Q: What does DFT-PBE give for hexagonal Nd2YCo6Pb3 intermetallic (space group P6_3/mmc, hexagonal)?
A: The volume of the conventional unit cell (24 atoms) is 446.6 Å³.

Task: estimate the DFT-PBE result for tetragonal potassium strontium calcium phosphide (K5SrCaP3) (space group I-4m2, tetragonal).
Answer: volume of the conventional unit cell (20 atoms) 663.8 Å³

Q: What does DFT-r2SCAN give for Na2ZnBr2I2 (space group P1)?
A: The volume of the conventional unit cell (7 atoms) is 262.8 Å³.

Q: What does DFT-r2SCAN give for orthorhombic BaSr2Ga2Sn2 intermetallic (space group Immm, orthorhombic)?
A: The volume of the conventional unit cell is 451.5 Å³ and the number of formula units Z is 2.

Q: What does DFT-PBEsol give for monoclinic C2 N3 Zr5 (space group C2/m, monoclinic)?
A: The volume of the conventional unit cell is 243.8 Å³ and the number of atoms in the cell is 20.

Task: estimate the DFT-r2SCAN result for AlIr2O6 (space group P321).
Answer: volume of the conventional unit cell 266.2 Å³, number of formula units Z 3 and volume per atom 9.860 Å³

Q: What does DFT-r2SCAN give for tetragonal calcium chromium phosphide (CaCr2P2) (space group I4/mmm, tetragonal)?
A: The volume of the conventional unit cell (Z = 2) is 173.1 Å³.

Task: estimate the r2SCAN+D3(BJ) result for hexagonal cadmium indium tin oxide (CdIn2SnO6) (space group P-6m2, hexagonal).
Answer: volume of the conventional unit cell 136.2 Å³ and number of atoms in the cell 10

Task: estimate the DFT-PBEsol result for MgY2GeO6 (space group R-3).
Answer: volume of the conventional unit cell (hexagonal axes) 327.9 Å³, number of atoms in the cell 30 and volume per atom 10.93 Å³

Task: estimate the mBEEF result for Mn2Al (space group I4/mcm) (remark: not the ground state; doubtful).
Answer: volume of the conventional unit cell 142.5 Å³ and number of formula units Z 4

Q: What does r2SCAN+rVV10 give for trigonal Cl2 Mg1 S2 Se4 Sn3 (space group P-3m1, trigonal)?
A: The volume of the conventional unit cell is 296.6 Å³, the number of formula units Z is 1 and the volume per atom is 24.72 Å³.

Task: estimate the DFT-r2SCAN result for cubic WMo3 intermetallic (space group Pm-3n, cubic).
Answer: volume of the conventional unit cell 127.6 Å³ and number of formula units Z 2

Q: What does r2SCAN+D4 give for rhombohedral C4 S2 Ta5 (space group R-3m, rhombohedral)?
A: The volume of the conventional unit cell (hexagonal axes) is 436.3 Å³ and the number of formula units Z is 3.

Q: What does r2SCAN+D3(BJ)-ATM give for TaAsO5 (space group P4/n)?
A: The volume of the conventional unit cell (Z = 2) is 171.6 Å³.

Task: estimate the DFT-PBEsol result for RbNa2P (space group R-3m).
Answer: volume of the conventional unit cell (hexagonal axes) 345.4 Å³, number of formula units Z 3 and volume per atom 28.78 Å³

Task: estimate the DFT-r2SCAN result for rhombohedral Ti2Al3Ir3 intermetallic (space group R-3m, rhombohedral).
Answer: volume of the conventional unit cell (hexagonal axes, Z = 6) 709.5 Å³

Task: estimate the vdW-DF-cx result for HfZr2Co3Zn3In3 (space group Imm2).
Answer: volume of the conventional unit cell (24 atoms) 380.7 Å³

Task: estimate the EAM (force field) result for trigonal CoAgAl intermetallic (space group P3m1, trigonal).
Answer: volume of the conventional unit cell 44.80 Å³, number of atoms in the cell 3 and volume per atom 14.94 Å³

Q: What does DFT-PBEsol give for cubic NiPtPdCu intermetallic (space group F-43m, cubic)?
A: The volume of the conventional unit cell (16 atoms) is 206.7 Å³ and the volume per atom is 12.92 Å³.

Task: estimate the SevenNet-0 (machine-learned potential) result for rock-salt InAs (space group Fm-3m).
Answer: volume of the conventional unit cell 190.5 Å³ and number of atoms in the cell 8

Q: What does vdW-DF-cx give for rhombohedral BiI3?
A: The volume of the conventional unit cell (hexagonal axes, 24 atoms) is 1012 Å³.

Q: What does DFT-r2SCAN give for monoclinic copper manganese chromium oxide (CuMn2CrO6) (space group C2/m, monoclinic)?
A: The volume of the conventional unit cell is 242.6 Å³, the number of formula units Z is 2 and the volume per atom is 12.13 Å³.

Q: What does GFN1-xTB (tight binding) give for trigonal titanium carbide (TiC) (space group P3m1, trigonal)?
A: The volume of the conventional unit cell is 107.3 Å³ and the number of atoms in the cell is 10.

Task: estimate the GFN1-xTB (tight binding) result for rhombohedral indium gallium aluminum arsenide (InGa4Al2As7) (space group R3m, rhombohedral).
Answer: volume of the conventional unit cell (hexagonal axes) 987.5 Å³, number of formula units Z 3 and volume per atom 23.51 Å³